Simulation summary

According to r2SCAN, with a core hole, Nb2O3 in C2/c has a site-averaged oxygen 1s XPS binding energy calculated with a core hole of 530.57 eV and a maximum O 1s BE difference between sites of 0.18 eV.